DFT results

## W2BSi [P-6m2]
PBE results
calculated E_gap: 0.00 eV

## KAg2I3 [P21/m]
HSEsol results
net magnetization: 0.00 Bohr magnetons per atom

## Na5(BF4)2F3 [P3]
r2SCAN results
net magnetization: 0.00 Bohr magnetons per atom

## GeSb2SeTe3 [R3m], 2D sheet, layer count 1
r2SCAN+rVV10 results
remark: doubtful
conduction band minimum below the vacuum level: 4.80 eV

## CaMn2N2 [P-3m1]
r2SCAN+rVV10 results
density: 4.74 g/cm3
energy relative to competing phases: 60 meV/atom
energy of cohesion: 4.53 eV per atom

## NaSn2P2 [R-3m]
r2SCAN results
density: 4.45 g/cm3
energy relative to competing phases: -15 meV/atom
energy of cohesion: 3.16 eV per atom
electronic DOS g(E_F): 0.27 per eV per atom

## Zr5Te4 [I4/m]
r2SCAN+rVV10 results
net magnetization: 0.00 Bohr magnetons per atom

## 1T-PdTe2, biaxially strained by -2.4% in the (0001) plane
PBEsol results
strain perpendicular to the (0001) plane: 2.931 %

## VO2F [Cc]
r2SCAN+U results
calculated E_gap: 1.87 eV

## TiNb2Ru3 [P4/mmm]
PET-OMAD-S (machine-learned potential) results
lowest zone-centre optic mode frequency (negative when imaginary): 70.77 cm^-1

## NbP [P-6m2]
PBEsol results
mean atomic volume: 15.6 Å³/atom

## V2Fe8C [Cmmm]
r2SCAN results
density: 7.30 g/cm3
energy of cohesion: 4.99 eV per atom
electronic DOS g(E_F): 0.512 per eV per atom

## Cs6Tl2Pb7 [P1]
r2SCAN results
density: 5.67 g/cm3
energy relative to competing phases: 13 meV/atom
energy of cohesion: 2.19 eV per atom

## B2 PdIn
PBEsol results
lattice parameter a: 3.247 Å
density: 10.74 g/cm3
mean distance to the closest neighbouring atom: 2.812 Å
experiment: a = 3.249 Å (B2)

## Zn3Cr3O8 [R-3m]
r2SCAN+U results
E_f: -2.05 eV per atom

## RuCuTi2 [P4/mmm]
PBEsol results
mean atomic volume: 14.0 Å³/atom